DFT results

When NaTlTaF7 in Cmcm is calculated with DFT-r2SCAN, the total magnetic moment is 0.00 μB per formula unit. When trigonal Cs2BiCl6 in P-3m1 is calculated with DFT-r2SCAN, the total magnetic moment is 0.00 μB per formula unit. When tetragonal ScIr2Co in P4/mmm is calculated with vdW-DF2 (remark: another spin order may be lower), the total magnetic moment is 0.57 μB per formula unit. We ran DFT-r2SCAN on rhombohedral Ca2Mn2Ni15 in R-3m and found that its total magnetic moment is 16.33 μB per formula unit. When ilmenite-type ZnTiO3 is calculated with DFT-r2SCAN, the total magnetic moment is 0.00 μB per formula unit. When orthorhombic BaFeNS in Cmcm is calculated with r²SCAN+rVV10, the total magnetic moment is 0.00 μB per formula unit. When orthorhombic ZrCoAs in Pnma is calculated with DFT-r2SCAN (remark: the magnetic order is undecided), the total magnetic moment is 0.00 μB per formula unit. When rhombohedral Zr2CdC in R-3m is calculated with DFT-PBEsol, the total magnetic moment is 0.00 μB per formula unit. We ran DFT-PBE on AuFeSe2 in Amm2 (remark: another spin order may be lower) and found that its total magnetic moment is 3.34 μB per formula unit. We ran DFT-r2SCAN on rhombohedral Li2IrPd in R-3m and found that its total magnetic moment is 0.00 μB per formula unit. We ran DFT-r2SCAN on monoclinic BaCrF7 in P21/c (remark: the magnetic order is undecided) and found that its total magnetic moment is 0.00 μB per formula unit. We ran rev-vdW-DF2 on trigonal NbZrVS6 in P3m1 (remark: another spin order may be lower) and found that its total magnetic moment is 1.04 μB per formula unit. We ran DFT-r2SCAN on LiB2H7 in P4122 and found that its total magnetic moment is 0.00 μB per formula unit. We ran DFT-r2SCAN on NiPt2Au in R-3m and found that its total magnetic moment is 1.6 μB per formula unit. When tetragonal Zn3CrO6 in P-421m is calculated with r²SCAN+rVV10, the total magnetic moment is 0.00 μB per formula unit. When In2O in Imma is calculated with DFT-r2SCAN, the total magnetic moment is 0.00 μB per formula unit. When monoclinic TiTcO4 in C2/m is calculated with r²SCAN+U, the total magnetic moment is 0.00 μB per formula unit. We ran DFT-r2SCAN on Na3Mn2F7 in I4/mmm and found that its total magnetic moment is 0.00 μB per formula unit. We ran DFT-r2SCAN on triclinic Y8Cu7MgO20 in P1 and found that its total magnetic moment is 1.00 μB per formula unit. We ran DFT-r2SCAN on orthorhombic GdCu2 in Imma and found that its total magnetic moment is 0.00 μB per formula unit. We ran optPBE-vdW on trigonal CoPd2In2 in P3m1 (remark: another spin order may be lower) and found that its total magnetic moment is 1.27 μB per formula unit. When P-AuBr is calculated with r²SCAN+rVV10, the total magnetic moment is 0.00 μB per formula unit. We ran PBE+D3 on cubic Co2VGa in Fm-3m and found that its total magnetic moment is 2.0 μB per formula unit. We ran DFT-PBE on L21 MnCo2Ga and found that its total magnetic moment is 4.11 μB per formula unit.